Simulation summary

Compound & Space group & Method & Result \\
\hline
NiPtSi₂ & Pmn2₁, #31 & DFT-r2SCAN & volume of the conventional unit cell (Z = 2) 108.8 Å³ \\
GaMg₄Sr & Cmcm, #63 & DFT-r2SCAN & volume of the conventional unit cell 602.2 Å³; number of atoms in the cell 24 \\
SrAgSCl & P4/nmm & PET-OMAD-S (machine-learned potential) & conventional cell volume 175.3 Å³; number of formula units Z 2; volume per atom 21.91 Å³ \\
Cs2KLaCl6 & P21/c & r²SCAN+rVV10 & volume of the conventional unit cell 715.0 Å³; number of formula units Z 2; volume per atom 35.75 Å³ \\
Al₂Co₇Ru₃ & P3m1, #156 & DFT-PBEsol & cell volume V 139.7 Å³; number of atoms in the cell 12 \\
Ac₂NTe & P4/nmm, #129 & DFT-PBEsol & unit cell volume 226.4 Å³; number of formula units Z 2 \\
S₄Ta & P4/mcc, #124 & DFT-PBE & cell volume (Z = 2) 191.7 Å³ \\
L12 FePd₃ & - & revTPSS & volume of the unit cell (Z = 1) 56.24 Å³; volume per atom 14.06 Å³ \\